DFT results

r²SCAN+rVV10 with HSE06 band edges run on Ama2 Sr2GeSe4(010) on P42/nmc HfO2(100), fit 2 finished: VBO (Sr2GeSe4 relative to HfO2) = 1.90 eV, CBO (Sr2GeSe4 relative to HfO2) = -1.77 eV
r²SCAN+rVV10 with HSE06 band edges run on Pnma BaCO3(101) on I4/mmm Sr2TiO4(001) finished: VBO (BaCO3 relative to Sr2TiO4) = -1.35 eV, CBO (BaCO3 relative to Sr2TiO4) = 1.38 eV
r²SCAN+rVV10 with HSE06 band edges run on trigonal BaMg2P2(0001)/tetragonal KGa3(110) heterostructure finished: VBO (BaMg2P2 relative to KGa3) = -0.998 eV, CBO (BaMg2P2 relative to KGa3) = 0.239 eV
r²SCAN+rVV10 with HSE06 band edges run on monoclinic zirconium trisulfide (001)/trigonal selenium(10-10) heterostructure finished: VBO (ZrS3 relative to Se) = -1.23 eV, CBO (ZrS3 relative to Se) = -0.84 eV
r²SCAN+rVV10 with HSE06 band edges run on tetragonal copper indium diselenide (110)/tetragonal AlInP2(100) [zincblende (110)] heterostructure (remark: not checked against measurements) finished: VBO (CuInSe2 relative to AlInP2) = 0.32 eV, CBO (CuInSe2 relative to AlInP2) = -1.13 eV
r²SCAN+rVV10 with HSE06 band edges run on cubic terbium nitride (100)/cubic barium stannate (110) heterostructure (remark: 4f levels left out) finished: VBO (TbN relative to BaSnO3) = 2.62 eV, CBO (TbN relative to BaSnO3) = 0.766 eV
r²SCAN+rVV10 with HSE06 band edges run on I41/amd ZrSiO4(100) on R-3m NaHoS2(0001) (remark: 4f levels left out) finished: VBO (ZrSiO4 relative to NaHoS2) = -4.80 eV, CBO (ZrSiO4 relative to NaHoS2) = -1.42 eV
r²SCAN+rVV10 with HSE06 band edges run on cubic cesium auride (110)/monoclinic SrBi2O4(100) heterostructure finished: VBO (CsAu relative to SrBi2O4) = 1.89 eV, CBO (CsAu relative to SrBi2O4) = -0.572 eV